At the r²SCAN level, IrO6PdSr in P-31c shows a highest phonon frequency of 699 cm-1, a mean phonon frequency of 365 cm-1, a Debye temperature of the mean phonon frequency of 701 K, a widest phonon gap of 148 cm-1, a zero point energy of 67.9 meV/atom and an isochoric specific heat at 298 K of 0.350 J/(g K). According to r²SCAN, GdInZn in P6_3/mmc has a site moments (Gd) of 7.28 μB. At the r2SCAN+rVV10 level, niobium oxytrifluoride (NbOF3) in Aem2 shows an elastic constant (C44) of 26.9 GPa, an elastic constant (C55) of 106 GPa and an elastic constant (C66) of 29.0 GPa. According to r²SCAN, Ge2Pt7Y3 in Cmmm has a states at the Fermi level of 0.37 per eV per atom.